formula; space group; functional; remark; result
Ba2HfGeO6; P4/mmm, no. 123; DFT-HSE06; -; conventional cell volume (Z = 1) 130.4 Å³
Pt2Al9; P21/c, no. 14; PET-OMat-S (machine-learned potential); -; "conventional cell volume 368.1 Å³; number of atoms in the cell 22"
LuMn2; Cmcm, no. 63; DFT-r2SCAN; -; "conventional cell volume 438.5 Å³; number of formula units Z 8"
rock-salt PbTe; Fm-3m; DFT (LDA); -; "conventional cell volume (8 atoms) 261.6 Å³; volume per atom 32.71 Å³"
ScLuO3; P3m1, no. 156; DFT-r2SCAN; -; conventional cell volume (Z = 1) 58.67 Å³
Sr4MnRe3Si4; I-42m; HISS; not the ground state; "conventional cell volume 584.9 Å³; number of atoms in the cell 24"
FeCoPt2; I-4m2, no. 119; r2SCAN+rVV10; -; "conventional cell volume (8 atoms) 107.9 Å³; volume per atom 13.49 Å³"
In4Ga3AlP8; P-4m2, no. 115; DFT-r2SCAN; -; "conventional cell volume 366.0 Å³; number of formula units Z 1"